First-principles data

| formula | space group | method | result |
|---|---|---|---|
| C14H17NO5 | P21 | r²SCAN+rVV10 | Bader partial charge averaged over C sites 0.22 e; Bader partial charge averaged over H sites 0.06 e; Bader partial charge averaged over O sites -0.91 e; Bader partial charge averaged over N sites 0.43 e |
| C15H9BrMnN3O3 | P-1 | r²SCAN+rVV10 | Bader partial charge averaged over Mn sites 1.21 e; Bader partial charge averaged over C sites 0.39 e; Bader partial charge averaged over O sites -1.21 e; Bader partial charge averaged over N sites -1.31 e; Bader partial charge averaged over H sites 0.13 e; Bader partial charge averaged over Br sites -0.60 e |
| tetragonal NbTiZn2 | P4/mmm, #123 | r²SCAN | Bader partial charge averaged over Ti sites 1.15 e; Bader partial charge averaged over Nb sites 0.32 e; Bader partial charge averaged over Zn sites -0.73 e |
| CaVO2(PO4) | P21/c | r²SCAN | Bader partial charge averaged over Ca sites 1.69 e; Bader partial charge averaged over V sites 2.33 e; Bader partial charge averaged over P sites 3.87 e; Bader partial charge averaged over O sites -1.32 e |
| WPd2Au | P4/mmm | r²SCAN | Bader partial charge averaged over W sites 0.80 e; Bader partial charge averaged over Pd sites -0.31 e; Bader partial charge averaged over Au sites -0.17 e |
| rhombohedral AgNO3 (lunar caustic) | R3m, #160 | r²SCAN | Bader partial charge averaged over Ag sites 0.80 e; Bader partial charge averaged over N sites 0.87 e; Bader partial charge averaged over O sites -0.56 e |
| orthorhombic Bi2Pt3 | Ibam, #72 | r²SCAN | Bader partial charge averaged over Pt sites -0.52 e; Bader partial charge averaged over Bi sites 0.78 e |
| monoclinic C12H13NO3 | P2_1, #4 | r²SCAN+rVV10 | Bader partial charge averaged over C sites 0.34 e; Bader partial charge averaged over H sites 0.06 e; Bader partial charge averaged over O sites -1.19 e; Bader partial charge averaged over N sites -1.27 e |
| orthorhombic ordered InAs0.75P0.25 | Pmm2, #25 | r²SCAN+rVV10 | Bader partial charge averaged over In sites 0.87 e; Bader partial charge averaged over As sites -0.84 e; Bader partial charge averaged over P sites -0.95 e |
| La4IrSn | P21/m | r²SCAN | Bader partial charge averaged over La sites 1.05 e; Bader partial charge averaged over Ir sites -2.30 e; Bader partial charge averaged over Sn sites -1.89 e |
| rhombohedral K4Np3PuSe8 | R-3m, #166 | r²SCAN+rVV10 | Bader partial charge averaged over K sites 0.80 e; Bader partial charge averaged over Np sites 1.80 e; Bader partial charge averaged over Pu sites 1.72 e; Bader partial charge averaged over Se sites -1.29 e |
| tetragonal AgGd5S8 | I-4, #82 | r²SCAN | Bader partial charge averaged over Ag sites 0.50 e; Bader partial charge averaged over Gd sites 1.92 e; Bader partial charge averaged over S sites -1.26 e |
| K2IrTa3O12 | R-3m | r²SCAN | Bader partial charge averaged over K sites 0.93 e; Bader partial charge averaged over Ir sites 2.52 e; Bader partial charge averaged over Ta sites 3.06 e; Bader partial charge averaged over O sites -1.13 e |
| SrPtAu | Imma | r²SCAN | Bader partial charge averaged over Sr sites 1.37 e; Bader partial charge averaged over Pt sites -0.79 e; Bader partial charge averaged over Au sites -0.58 e |
| La2Sc2Si2C | I4/mmm | r²SCAN | Bader partial charge averaged over La sites 1.48 e; Bader partial charge averaged over Sc sites 1.61 e; Bader partial charge averaged over Si sites -2.04 e; Bader partial charge averaged over C sites -2.11 e |
| orthorhombic Cl5K2LiSn | Cmc2_1, #36 | r²SCAN+rVV10 | Bader partial charge averaged over K sites 0.86 e; Bader partial charge averaged over Li sites 0.91 e; Bader partial charge averaged over Sn sites 1.27 e; Bader partial charge averaged over Cl sites -0.78 e |
| Cu3AsSe2S2 | Fmm2 | r²SCAN | Bader partial charge averaged over Cu sites 0.51 e; Bader partial charge averaged over As sites 0.76 e; Bader partial charge averaged over Se sites -0.47 e; Bader partial charge averaged over S sites -0.67 e |
| orthorhombic CaMnN4Ti2 | Cmcm, #63 | r²SCAN | Bader partial charge averaged over Ca sites 1.46 e; Bader partial charge averaged over Mn sites 1.23 e; Bader partial charge averaged over Ti sites 1.95 e; Bader partial charge averaged over N sites -1.65 e |
| BaMnPuO6 | P-31c | r²SCAN+U | Bader partial charge averaged over Ba sites 1.70 e; Bader partial charge averaged over Mn sites 1.99 e; Bader partial charge averaged over Pu sites 2.66 e; Bader partial charge averaged over O sites -1.06 e |
| monoclinic C13H7Cl2F4Hg2NO2 | P2_1, #4 | r²SCAN+rVV10 | Bader partial charge averaged over N sites 0.37 e; Bader partial charge averaged over H sites 0.07 e; Bader partial charge averaged over Hg sites 0.75 e; Bader partial charge averaged over C sites 0.18 e; Bader partial charge averaged over O sites -0.49 e; Bader partial charge averaged over Cl sites -0.51 e |
| orthorhombic Mn6V5W | Cmmm, #65 | r²SCAN | Bader partial charge averaged over V sites 0.64 e; Bader partial charge averaged over W sites -0.44 e; Bader partial charge averaged over Mn sites -0.46 e |
| tetragonal NiPtRhV | I-4m2, #119 | r²SCAN | Bader partial charge averaged over V sites 1.33 e; Bader partial charge averaged over Ni sites 0.04 e; Bader partial charge averaged over Rh sites -0.45 e; Bader partial charge averaged over Pt sites -0.93 e |
| orthorhombic BaCu3Ga | Imma, #74 | r²SCAN | Bader partial charge averaged over Ba sites 1.23 e; Bader partial charge averaged over Cu sites -0.34 e; Bader partial charge averaged over Ga sites -0.23 e |
| orthorhombic MnPd2Zn | Pmmm, #47 | r²SCAN | Bader partial charge averaged over Mn sites 0.84 e; Bader partial charge averaged over Pd sites -0.63 e; Bader partial charge averaged over Zn sites 0.41 e |